{"compound": "MnScSe3", "space_group": "C2/m, No. 12", "method": "r2SCAN meta-GGA", "energy separation to the next valence band of the same spin [eV]": 0.12}
{"compound": "Hg2Mn3O8", "space_group": "C2/m", "method": "r2SCAN+U", "energy separation to the next valence band of the same spin [eV]": 0.04}
{"compound": "CsAgCrCl6", "space_group": "C2", "method": "r2SCAN+U+rVV10", "energy separation to the next valence band of the same spin [eV]": 0.00}
{"compound": "CsTlCoBr4", "space_group": "P21/m, No. 11", "method": "r2SCAN+U+rVV10", "energy separation to the next valence band of the same spin [eV]": 0.21}
{"compound": "Na3Y3US8", "space_group": "R-3m, No. 166", "method": "r2SCAN meta-GGA", "energy separation to the next valence band of the same spin [eV]": 0.04}
{"compound": "K6MnSe4", "space_group": "P63mc, No. 186", "method": "r2SCAN+rVV10", "energy separation to the next valence band of the same spin [eV]": 0.00}
{"compound": "Cr2S3 (chromium(III) sulfide)", "space_group": "P-1, No. 2", "method": "r2SCAN meta-GGA", "energy separation to the next valence band of the same spin [eV]": 0.01}